{"compound": "NaSbTeSe", "space_group": "Pm", "method": "DFT-r2SCAN", "total magnetic moment [μB per formula unit]": 0.00}
{"compound": "3R-gallium selenide", "method": "HSE06+D3", "magnetic moment [μB per formula unit]": 0.00}
{"compound": "CoAl3", "space_group": "P-3m1", "method": "BLYP", "total spin moment per formula unit [μB]": 0.46}
{"compound": "Sr2CdCr2O7", "space_group": "C2/c", "method": "PBE+U", "remark": "another spin order may be lower", "net moment [μB per formula unit]": 4.00}